Q: What does hybrid DFT (HSE06) give for Ce$_3$GaN [Pm$\bar{3}$m]?
A: The density of states within about 0.2 eV of the Fermi level is 0.348 states/eV per atom, the spin polarisation near the Fermi level is -0.77 % and the largest spin moment on one atom is 0.954 μB.

Q: What does PBEsol+SOC give for LaV2Si2C [P4/mmm]?
A: The density of states within about 0.2 eV of the Fermi level is 0.626 states/eV per atom.

Q: What does WC give for a slab model of the (100) surface of Co$_2$Pd$_2$Ni$_5$ (about 10 Å thick, orientation given in the ordered crystal's axes, with platinum in place of the outermost cobalt)?
A: The density of states within about 0.2 eV of the Fermi level is 1.419 states/eV per atom, the spin polarisation near the Fermi level is -74.40 % and the largest spin moment on one atom is 1.785 μB.

Q: What does hybrid DFT (HSE06) give for Cr$_3$Ir [Pm$\bar{3}$n]?
A: The density of states within about 0.2 eV of the Fermi level is 0.729 states/eV per atom.

Q: What does vdW-DF3-opt1 give for SrMg2Pt [R3m]?
A: The density of states within about 0.2 eV of the Fermi level is 0.538 states/eV per atom and the mean Fermi velocity is 5.888 10⁵ m/s.

Q: What does r²SCAN+rVV10 give for SrCa$_2$LaRu [P4/mmm]?
A: The density of states within about 0.2 eV of the Fermi level is 0.827 states/eV per atom.

Task: estimate the hybrid DFT (HSE06) result for Au3In [Pmmn] (+1.5% biaxial strain in the (001) plane, other dimensions held).
Answer: density of states within about 0.2 eV of the Fermi level 0.275 states/eV per atom and mean in-plane stress, positive in tension 3.767 GPa

Task: estimate the DFT (r2SCAN) result for SrMgInZn [R3m].
Answer: density of states within about 0.2 eV of the Fermi level 0.509 states/eV per atom, mean Fermi velocity 5.428 10⁵ m/s, Drude plasma energy (mean over directions) 4.233 eV, Drude plasma energy (in the basal plane) 4.530 eV, Drude plasma energy (along c) 3.565 eV and resistivity times mean free path, ρλ (mean over directions) 18.67 10⁻¹⁶ Ω m²

Task: estimate the hybrid DFT (HSE06) result for SnWMoS$_6$ [P3m1].
Answer: density of states within about 0.2 eV of the Fermi level 0.169 states/eV per atom

Task: estimate the DFT (PBEsol) result for Sc2HfPt3 [Immm].
Answer: density of states within about 0.2 eV of the Fermi level 0.523 states/eV per atom, shear modulus (Hill average) 50.00 GPa, Young's modulus (Hill average) 135.4 GPa, Poisson's ratio (Hill average) 0.354, longitudinal speed of sound in a polycrystal 4.136 km/s and transverse speed of sound in a polycrystal 1.965 km/s

Task: estimate the DFT (r2SCAN) result for the (101) surface plane of Ir$_2$Rh [I4/mmm] (film thickness 10.5 Å).
Answer: density of states within about 0.2 eV of the Fermi level 1.173 states/eV per atom

Task: estimate the DFT-LDA result for WNb$_2$Ge$_2$Si$_4$ [C2/m] (uniaxially strained by +2% along [001]).
Answer: density of states within about 0.2 eV of the Fermi level 0.280 states/eV per atom

Task: estimate the hybrid DFT (HSE06) result for Pt$_2$AgCu$_3$ [P4/mmm].
Answer: density of states within about 0.2 eV of the Fermi level 0.275 states/eV per atom, shear modulus (Hill average) 51.63 GPa, Young's modulus (Hill average) 139.3 GPa, elastic constant C11 244.9 GPa, elastic constant C12 95.28 GPa and elastic constant C13 142.1 GPa

Q: What does optB88-vdW give for CaRh$_2$GeP [I4mm] (keeping the BaRh$_2$GeP lattice)?
A: The density of states within about 0.2 eV of the Fermi level is 0.373 states/eV per atom.

Task: estimate the DFT (r2SCAN) result for Ag$_2$Cu$_4$Pt [Imm2] (uniaxially strained by +2.4% along [100]).
Answer: density of states within about 0.2 eV of the Fermi level 0.296 states/eV per atom, energy relative to the unstrained cell 2.162 meV/atom and uniaxial stress, positive in tension 1.873 GPa

Task: estimate the DFT-LDA result for Zr$_2$Ge [P4/nmm].
Answer: density of states within about 0.2 eV of the Fermi level 0.570 states/eV per atom, shear modulus (Hill average) 65.03 GPa, Young's modulus (Hill average) 167.6 GPa, elastic constant C11 178.3 GPa, elastic constant C12 127.9 GPa and elastic constant C13 72.03 GPa

Q: What does DFT (PBEsol) give for Mg$_2$SiSn [I4/mmm]?
A: The density of states within about 0.2 eV of the Fermi level is 0.360 states/eV per atom, the mean Fermi velocity is 11.17 10⁵ m/s, the shear modulus (Hill average) is 10.14 GPa, the Young's modulus (Hill average) is 28.73 GPa, the elastic constant C11 is 63.33 GPa and the elastic constant C12 is 60.16 GPa.

Task: estimate the DFT-LDA result for CoPdInSb [Pmn2$_1$].
Answer: density of states within about 0.2 eV of the Fermi level 0.520 states/eV per atom

Q: What does DFT (r2SCAN) give for Pd$_3$Si [Pm$\bar{3}$m] (keeping the Ni$_3$Si lattice)?
A: The density of states within about 0.2 eV of the Fermi level is 0.227 states/eV per atom, the mean Fermi velocity is 3.354 10⁵ m/s, the shear modulus (Hill average) is 229.2 GPa, the Young's modulus (Hill average) is 625.9 GPa, the elastic constant C11 is 958.7 GPa and the elastic constant C12 is 684.5 GPa.

Task: estimate the DFT (r2SCAN) result for the (100) surface plane of BaGa$_2$Ge$_2$ [I4/mmm] (film thickness 13.4 Å) (remark: doubtful).
Answer: density of states within about 0.2 eV of the Fermi level 0.407 states/eV per atom

Task: estimate the DFT (r2SCAN) result for Ca4La4IrRu [I4/mmm].
Answer: density of states within about 0.2 eV of the Fermi level 0.809 states/eV per atom

Q: What does DFT (PBEsol) give for a slab model of the (100) surface of PdAu$_4$In (about 9 Å thick, orientation given in the ordered crystal's axes, with nickel in place of the outermost gold) (remark: doubtful)?
A: The density of states within about 0.2 eV of the Fermi level is 1.024 states/eV per atom.

Task: estimate the hybrid DFT (HSE06) result for YbIn2Sb2 [P-3m1].
Answer: density of states within about 0.2 eV of the Fermi level 0.477 states/eV per atom

Task: estimate the DFT (PBEsol) result for Ir$_2$ZnGa [Fm$\bar{3}$m].
Answer: density of states within about 0.2 eV of the Fermi level 0.246 states/eV per atom, mean Fermi velocity 9.556 10⁵ m/s, shear modulus (Hill average) 108.2 GPa, Young's modulus (Hill average) 283.8 GPa, elastic constant C11 367.7 GPa and elastic constant C12 191.6 GPa